Computed values

We ran HSE06 on Cu vacancy in Cu2ZnSnS4 (I-42m) and found that its trap level E_t − E_v (0/-) is 0.07 eV and its trap depth E_c − E_t (0/-) is 1.08 eV.

We ran r²SCAN on Am(OH)3 (P63/m, hexagonal) and found that its unsigned on-site spin magnetic moment (Am, w/ SOC) is 5.38 μ_B.

We ran r²SCAN on Zr4AgZn5 (P4/mmm, tetragonal) and found that its interband contribution to ε_2 at 3 eV is 16 and its interband contribution to ε_2 at 5 eV is 6.7.

When MgSc5N6 (131) (C2/m, monoclinic) (MgSc5N6-terminated, with MgSc5N6 beneath) is calculated with r²SCAN, the isotropic surface stress f (tensile positive) is 3.4 N/m.

We ran WC on a 2D sheet of As5P (remark: doubtful) and found that its electron affinity (EA) is 3.83 eV.

When V3WSi2C6 (P3m1, trigonal) (ordered, space group P3m1, 33% unlike pairs) is calculated with MACE-MPA-0 (machine-learned potential), the volume per atom is 11.3 Å^3/atom.

We ran r²SCAN on WNiPt14 (P4/mmm) and found that its ΔH_f is -0.12 eV atom⁻¹.

When amorphous Sb24Te46Se30 is calculated with r²SCAN with HSE06's shift (remark: a learned potential made the glass), the refractive index n at λ = 1550 nm is 4.569.

When ordered CuSn0.5Si0.5O3 (Pmm2, orthorhombic) (strained +1.5% in shear between [100] and [010]) is calculated with GGA-PBEsol (remark: not the ground state; doubtful: it relaxed to a cell whose proportions differ from the given one's by over 8%; without LO-TO splitting), the maximum zone-center phonon frequency (no LO-TO splitting) is 891 cm-1.

We ran r²SCAN on Rh4GaSb (Cmcm, orthorhombic) and found that its Drude plasma frequency is 3.15 eV, its root mean square (RMS) electron velocity on the Fermi surface is 2.82 ×10⁵ m/s, its bulk resistivity × electron mean free path is 15.5 ×10⁻¹⁶ Ω m², its ω_p,min is 2.08 eV, its largest intraband plasma frequency is 3.89 eV and its ρ_0λ along the best axis is 11.1 ×10⁻¹⁶ Ω m².

When Zr2GeAs (R-3m, rhombohedral) is calculated with r²SCAN, the interband contribution to ε_2 at 0.5 eV is 9.4, the interband contribution to ε_2 at 0.75 eV is 8.0, the interband contribution to ε_2 at 1 eV is 8.0, the interband contribution to ε_2 at 1.25 eV is 10, the interband contribution to ε_2 at 1.5 eV is 11 and the interband contribution to ε_2 at 2 eV is 17.

We ran r²SCAN with HSE06 band edges on substitutional O on the P site in ordered Mg0.5Cd0.5SiP2 (I-4, tetragonal) (Δμ at the growth limit of lowest defect ΔH_f) and found that its formation energy for E_F in the middle of the band gap is 2.34 eV.

When chalcopyrite ZnGeAs2 is calculated with r²SCAN with spin–orbit coupling (remark: The undoped crystal's own electrons and holes change the coefficient by 10 μV/K or more up to 10¹⁹ per cm³ at 900 K, and the second set's often at heavier doping and lower temperature too. Those values hang on the gap, and on giving electrons and holes the same relaxation time. r2SCAN usually makes a gap too narrow. HSE06 gives these bands a gap of 0.96 eV), the intrinsic Seebeck coefficient along the a axis at room temperature is -691 uV/K, the intrinsic Seebeck coefficient along the a axis at 600 K is -338 uV/K, the intrinsic Seebeck coefficient along the a axis at 900 K is -234 uV/K, the intrinsic S_cc(300 K) is -636 uV/K, the intrinsic S_cc(600 K) is -333 uV/K and the intrinsic S_cc(900 K) is -227 uV/K.

We ran r²SCAN, at 300 K with vibrations on 2H-AgCoO2 (P63/mmc, hexagonal) and found that its vibrationally corrected r²SCAN volume at room temperature is 10.99 Å^3/atom.

We ran r²SCAN on SrCoPdAl5 (Imm2, orthorhombic) and found that its worst-axis resistivity scaling figure of merit ρ_0 × λ is 20.3 ×10⁻¹⁶ Ω m².

When p-type carriers in CaCl2 (P42/mnm, tetragonal) is calculated with r²SCAN with spin–orbit coupling, the thermoelectric power (TEP) at room temperature with doping of 1e+18 per cubic centimetre is 591 uV/K, the thermoelectric power (TEP) at room temperature with doping of 1e+19 per cubic centimetre is 393 uV/K, the thermoelectric power (TEP) at room temperature with doping of 1e+20 per cubic centimetre is 204 uV/K and the thermoelectric power (TEP) at room temperature with doping of 1e+21 per cubic centimetre is 70 uV/K.

We ran r²SCAN on Bi2P4O13 (C2/c, monoclinic) and found that its C44 is 32.5 GPa, its C55 is 33.1 GPa, its C66 is 27.1 GPa, its C15 is 3.4 GPa, its C25 is -14.3 GPa and its C35 is -23.1 GPa.

When MgSnO3 (Cmcm, orthorhombic) is calculated with LDA, the ΔH_f is -2.38 eV atom⁻¹.

We ran r²SCAN on ordered LiTa0.25Nb0.75O3 (R3, rhombohedral) and found that its Frohlich coupling strength for holes is 4.59, its E_bind of the hole polaron is 415 meV, its polaronic hole mass is 15 m_e and its average LO phonon energy is 84 meV.

When Ba4In2P (I4/mmm, tetragonal) is calculated with r²SCAN, the nearest-neighbour bond length d(Ba–P) is 3.38 Å and the nearest-neighbour bond length d(Ba–In) is 3.61 Å.

We ran HSE06+D3 on C2HgN2Te2 (P21/c) and found that its lowest Γ-point phonon frequency excluding acoustic modes (imaginary reported as negative) is 17.47 cm-1.

When ordered Ba0.5Ca1.5Pt3Cu (R3m, rhombohedral) is calculated with GGA-PBEsol, the bulk elastic modulus is 124 GPa.

We ran r²SCAN+D3(BJ) on C7H10O5 (P21, monoclinic) (under 1.5 GPa) (remark: doubtful: two programs disagree under rVV10) and found that its electron effective mass is 3.86 m_e.

We ran r²SCAN on enargite-type Cu3PSe4 and found that its rms deviation of phosphorus atoms from their equilibrium positions along one axis at 0 K is 4.7 pm, its rms deviation of phosphorus atoms from their equilibrium positions along one axis at room temperature is 8.6 pm, its rms deviation of copper atoms from their equilibrium positions along one axis at 0 K is 5.3 pm, its rms deviation of copper atoms from their equilibrium positions along one axis at room temperature is 12.6 pm, its rms deviation of selenium atoms from their equilibrium positions along one axis at 0 K is 4.2 pm and its rms deviation of selenium atoms from their equilibrium positions along one axis at room temperature is 9.6 pm.